Simulation summary

Within r²SCAN+U, BiNiO3 (R3) is found to have a shear modulus of 60 GPa and a Young's modulus of 158 GPa. Within DFT-r2SCAN, PdRh5Te8 (F-43m) (remark: metallic, and in good metals electrons carry most of the heat) is found to have a bulk over shear modulus of 4.58, a longitudinal sound speed of 3.90 km/s, a transverse sound speed of 1.60 km/s, a mean sound speed of 1.82 km/s, a Debye temperature of 188 K and a minimum lattice thermal conductivity of 0.48 W/(m K). Within r²SCAN + spin-orbit coupling, holes in the valence band of Au1 Cs1 H3 N1 (C2/c) (remark: The undoped crystal's own electrons and holes change the coefficient by 10 μV/K or more up to 10¹⁸ per cm³ at 900 K, and the second set's often at heavier doping and lower temperature too. Those values hang on the gap, and on giving electrons and holes the same relaxation time. r2SCAN usually makes a gap too narrow. HSE06 gives these bands a gap of 1.08 eV) is found to have a Seebeck coefficient at 600 K (doping 1e+18 per cm³) of 585 μV/K, a Seebeck coefficient at 600 K (doping 1e+19 per cm³) of 387 μV/K, a Seebeck coefficient at 600 K (doping 1e+20 per cm³) of 191 μV/K and a Seebeck coefficient at 600 K (doping 1e+21 per cm³) of 50 μV/K. Within DFT-r2SCAN, Ga1 Ir1 Pd1 Zr1 (I-4m2) is found to have a reflectance (450 nm) of 53 %, a reflectance (550 nm) of 55 %, a reflectance (633 nm) of 54 % and a reflectance (650 nm) of 54 %. Within DFT-HSE06, Ag1 Gd1 Ra1 Se3 (Cmcm) is found to have a calculated band gap of 2.15 eV. Within DFT-r2SCAN, Au1 In3 Mg3 Ni2 (P-62m) is found to have a formation energy of -0.21 eV per atom. the Pm (0001)/SrMg$_{2}$Sb$_{2}$ (0001) interface was studied in r²SCAN+rVV10, where its shortest distance across equals 3.11 Å and its interface dipole equals 0.24 eV. Within DFT-r2SCAN, Ag2 C1 O3 (C2/c) is found to have a field gradient Vzz (Ag) of 8.55 ×10²¹ V/m², a field gradient's asymmetry (Ag) of 0.64, a field gradient Vzz (C) of 2.65 ×10²¹ V/m² and a field gradient's asymmetry (C) of 0.02. Mg1 Ni4 O8 (R-3m) was studied in r²SCAN+U, where its calculated band gap equals 0.78 eV. Within HSE06 + spin-orbit coupling, holes in the valence band of Ba2 Bi1 Nb1 O6 (R-3) is found to have a Seebeck coefficient at 600 K (doping 1e+18 per cm³) of 592 μV/K, a Seebeck coefficient at 600 K (doping 1e+19 per cm³) of 396 μV/K, a Seebeck coefficient at 600 K (doping 1e+20 per cm³) of 209 μV/K and a Seebeck coefficient at 600 K (doping 1e+21 per cm³) of 80 μV/K. I41/amd NbBO4(100) on P-1 Nb2Se9(010) was studied in r²SCAN+rVV10 with HSE06 band edges, where its valence offset (film less substrate) equals -2.27 eV and its conduction offset (film less substrate) equals 0.549 eV. A gallium-on-yttrium antisite defect (Ga$_{\mathrm{Y}}$) in Ga4 O15 Sr6 Y2 (C2) (Δμ at the growth limit of lowest defect ΔH$_{f}$) was studied in r²SCAN with HSE06 band edges (remark: further charges may be stable), where its formation energy with Fermi level in mid gap equals 1.06 eV. α-BP$_{3}$N$_{6}$ was studied in DFT-r2SCAN, where its electron density of states mass equals 6.1 m_e, its effective density of conduction states at 300 K equals 3.7e+20 per cm³, its distance to the next conduction band equals 0.00 eV, its hole mass equals 2.8 m_e, its hole density of states mass equals 5.9 m_e and its effective density of valence states at 300 K equals 3.6e+20 per cm³. Within r²SCAN shifted to the HSE06 gap + spin-orbit coupling, Na4UO5 (I4/m) is found to have an onset of direct absorption at 1 per μm of 3.94 eV, a calculated onset above band gap of 0.17 eV, an onset of direct absorption at 10 per μm of 5.01 eV, a direct absorption at 589 nm of 0.00 per μm and an efficiency of an ideal solar cell 0.5 μm thick by direct absorption of 0.1 %. The (0001) facet of Pt1 Sb2 Zr6 (P-62m) (outermost layer Zr$_{3}$Sb$_{2}$, subsurface Zr$_{3}$Pt) was studied in DFT-r2SCAN, where its work function equals 3.68 eV. Sn1 Ti1 Zr1 (P-62m) was studied in DFT-r2SCAN, where its states at Fermi level with spin-orbit coupling equals 0.63 per eV per atom.